Simulation summary

formula  space group  theory  unit cell volume (12 atoms) [Å³]  volume per atom [Å³]
CuLaSeSO8  P3m1  DFT-PBEsol  169.2  14.10